DFT results

BaTe2 (I4/mcm, tetragonal), Br(Te) / r²SCAN+rVV10 with HSE06 band edges / no. of unpaired electrons for defect charge +1: 0.00 / no. of unpaired electrons for defect charge 0: 1 / no. of unpaired electrons for defect charge -1: 0.00
Cd5Se2STe2 (Imm2, orthorhombic) / Stillinger-Weber (force field) / bulk modulus: 50 GPa
C3H3MnNaO6 (P2_13, cubic) / r²SCAN+U+rVV10 and HSE06 / centre of the most intense infrared absorption band: 1605 1/cm / IR intensity of the most intense mode: 2803 km/mol / total IR intensity: 6489 km/mol / highest infrared-active longitudinal optical mode frequency: 2927 1/cm
F-43m ZnTe(111)A on R-3m Bi2Te3(0001), fit 2 / r²SCAN+rVV10 with HSE06 band edges / VBM of the film relative to the substrate: 0.839 eV / CBM of the film relative to the substrate: 2.61 eV
MgCdTeSe (R3m), N on Te's site, in the growth that favours it most / r²SCAN+rVV10 with HSE06 band edges / defect formation energy at the valence band maximum (q = 0): 2.87 eV / defect formation energy at the valence band maximum (q = -1): 2.98 eV
MnAsTe2 (R-3m, rhombohedral), 2 + 2 superlattice / DFT (PBEsol) / ΔE_f: 0.1 eV/atom
Sc2CuAl (Amm2, orthorhombic) / DFT (r2SCAN) / mean Sc Bader volume: 13.0 Å3 / mean Cu Bader volume: 25.7 Å3 / mean Al Bader volume: 24.2 Å3
Pb3Sn3SeTe5 (P2/m), (110) surface, 11.6 Å film / DFT (LDA) / theoretical lowest direct band-gap energy E_dir: 0.255 eV